First-principles data

HgBeSe2 [I-42d], electrons | HSE06 with spin–orbit coupling | Seebeck coefficient at 600 K (doping 1e+18 per cm³) -350 μV/K | Seebeck coefficient at 600 K (doping 1e+19 per cm³) -168 μV/K | Seebeck coefficient at 600 K (doping 1e+20 per cm³) -54 μV/K
monoclinic Cd2Zn2TeSe3 [C2, no. 5], positive charge carriers (holes) | HSE06 with spin–orbit coupling | Seebeck coefficient at 600 K (doping 1e+18 per cm³) 582 μV/K | Seebeck coefficient at 600 K (doping 1e+19 per cm³) 386 μV/K | Seebeck coefficient at 600 K (doping 1e+20 per cm³) 204 μV/K | Seebeck coefficient at 600 K (doping 1e+21 per cm³) 78 μV/K
orthorhombic LaY7O12 (lanthanum yttrium oxide) [I212121, no. 24], positive charge carriers (holes) | HSE06 with spin–orbit coupling | Seebeck coefficient at 600 K (doping 1e+18 per cm³) 725 μV/K | Seebeck coefficient at 600 K (doping 1e+19 per cm³) 526 μV/K | Seebeck coefficient at 600 K (doping 1e+20 per cm³) 328 μV/K | Seebeck coefficient at 600 K (doping 1e+21 per cm³) 130 μV/K
monoclinic Ag3Sc(PO4)2 [C2/m, no. 12], positive charge carriers (holes) | r²SCAN with spin–orbit coupling (remark: The holes are so heavy that they may hop rather than move in bands, which the calculation assumes) | Seebeck coefficient at 600 K (doping 1e+18 per cm³) 807 μV/K | Seebeck coefficient at 600 K (doping 1e+19 per cm³) 609 μV/K | Seebeck coefficient at 600 K (doping 1e+20 per cm³) 410 μV/K | Seebeck coefficient at 600 K (doping 1e+21 per cm³) 207 μV/K